Simulation summary

SnGaCo (space group F4̄3m, #216)
functional: r²SCAN
lightness (L*): 75
CIELAB a*: 2
CIE b*: -7
CIELAB chroma C*: 7

Mg₂EuSb₂ (space group P3̄m1, #164)
functional: r2SCAN+rVV10
B/G ratio: 1.42
longitudinal sound velocity vL: 4.09 km s⁻¹
shear wave velocity: 2.47 km s⁻¹
mean sound speed: 2.73 km s⁻¹
Debye temp.: 264 K
lower limit of lattice thermal conductivity: 0.53 W m⁻¹ K⁻¹

NbP4O12 (space group C2/c)
functional: r²SCAN
Curie-Weiss temperature θCW: -7.9 K

NiAg₂Ba₂O₂Se₂ (space group I4/mmm, #139)
functional: HSE
calculated E_gap: 1.52 eV

Zn₆PtSr (space group P4/mmm, #123)
functional: r²SCAN
volume-normalized absorption cross section of a small nanosphere in water (400–700 nm): 19 μm²/μm³
volume-normalized absorption cross section of a small nanosphere in water (700–1350 nm): 3.1 μm²/μm³

ordered Sn₀.₈Ge₀.₂Se (space group I4, #79), holes in the valence band
functional: r2SCAN+SOC
remark: The undoped crystal's own electrons and holes change the coefficient by 10 μV/K or more up to 10¹⁹ per cm³ at 600 K and up to 10²⁰ at 900 K, and the second set's often at heavier doping and lower temperature too. Those values hang on the gap, and on giving electrons and holes the same relaxation time. r2SCAN usually makes a gap too narrow. HSE06 gives these bands a gap of 0.34 eV
maximum S²σ/τ at 300 K: 24 ×10¹⁰ W/(m K² s)
maximum S²σ/τ at 600 K: 68 ×10¹⁰ W/(m K² s)
maximum S²σ/τ at 900 K: 110 ×10¹⁰ W/(m K² s)

SrGaSn (space group P-6m2), 119Sn Mössbauer spectrum
functional: r²SCAN
isomeric shift of Sn referred to CaSnO₃ or SnO₂: 1.81 mm/s
Mössbauer quadrupole splitting of tin: 0.85 mm/s
principal EFG component Vzz at the Sn site: -10.3 ×10²¹ V/m²
quadrupole asymmetry parameter for tin: 0.00

LaNaFr₂Br₆ (space group Fm3̄m, #225)
functional: r²SCAN
r2SCAN gap without SOC: 4.57 eV

Ga-terminated Ti₂GaC (0001)–molybdenum (110) interface
functional: r2SCAN+rVV10
W_sep: 4.09 J m-2
metal–substrate work of adhesion Wa (not exceeding 2σ_metal): 4.09 J m-2
angle of contact: 77.7 degrees
interface spacing: 2.20 Å

W₂InAgO₈ (space group P2/c, #13), neutral missing W atom (VW), W-rich conditions
functional: r²SCAN
defect formation energy without geometry optimisation: 17.60 eV

Nb2PtSe2S4 (space group C2/m)
functional: r2SCAN+rVV10
single-crystal elastic constant C44: 26.1 GPa
single-crystal elastic constant C55: 13.3 GPa
single-crystal elastic constant C66: 12.2 GPa
single-crystal elastic constant C15: 6.0 GPa
single-crystal elastic constant C25: -0.5 GPa
single-crystal elastic constant C35: 7.9 GPa

(101) K₂SeBr₆ surface (space group P4/mnc, #128), Br termination above KBr, from the bulk band edges
functional: HSE
valence band maximum below the vacuum level: 6.76 eV

Si4CGe3 (space group Amm2), at 12 GPa
functional: r²SCAN
DOS within ~0.2 eV of EF: 0.058 states/eV per atom

ReCs₂I₂Br₄ (space group I4/mmm, #139)
functional: r2SCAN+rVV10 shifted to the HSE06 gap
real part of the refractive index at 589 nm with the electric field perpendicular to c: 2.14
n (E ∥ c, λ = 589 nm): 2.31

NiMo₃Nb₄ (space group Pmmm, #47)
functional: r²SCAN
DOS within ~0.4 eV of EF: 0.799 states/eV per atom

Pd₄SbTe (space group Cmc2₁, #36)
functional: r²SCAN
Te 5s orbital occupancy per atom: 1.8
occupied Te 5s band center relative to the Fermi level: -12.08 eV
Te 5p orbital occupancy per atom: 4.1
occupied Te 5p band center relative to the Fermi level: -3.91 eV

epsilon-MoO₃
functional: r2SCAN+rVV10
mean Mo Bader volume: 9.2 Å³
mean O Bader volume: 13.4 Å³

Nb₅Mn₂ (space group I4/mmm, #139)
functional: SevenNet-0 (machine-learned potential)
min. optical phonon freq. at Γ (imag. as negative): 49.97 cm-1

GaO (space group Imm2, #44), [010] axis strained uniaxially by +1%
functional: GGA-PBEsol
remark: without LO-TO splitting
highest phonon wavenumber at q = 0 (without LO–TO splitting): 621 cm-1

Al₆Sr₄PoO₁₂ (space group I4̄3m, #217)
functional: r²SCAN
mean Sr Bader volume: 19.9 Å³
mean Al Bader volume: 3.5 Å³
mean Po Bader volume: 80.1 Å³
mean O Bader volume: 19.8 Å³

GeAt₄O₁₂ (space group P1̄, #2), interstitial O (Oᵢ)
functional: HSE
ε(+/0) − Ev: 1.03 eV
Ec − ε(+/0): 2.27 eV
ε(0/2−) − Ev: 1.76 eV
Ec − ε(0/2−): 1.55 eV

CaRb₂H₄ (space group I4/mmm, #139)
functional: HSE
calculated Eg^dir: 4.431 eV
harmonic mean of the directional hole effective masses: 1.513 m_e

VCu₂Ra₂F₁₂ (space group P1̄, #2)
functional: r2SCAN+U
average Bader charge of Ra: 1.81 e
average Bader charge of Cu: 1.43 e
average Bader charge of V: 2.45 e
average Bader charge of F: -0.74 e

CsCl-type ZnEr
functional: r²SCAN
orbital-resolved DOS at EF for Er 5d (eV⁻¹ per Er atom): 1.31
orbital-resolved DOS at EF for Zn 3d (eV⁻¹ per Zn atom): 0.024